DFT results

formula, space group, method, computed smallest direct gap [eV], computed energy gap including spin-orbit interaction [eV], computed smallest same-k valence-to-conduction gap with SOC [eV]
V2InBiO8, "P-3m1, #164", HSE06, 4.32, 3.46, 3.68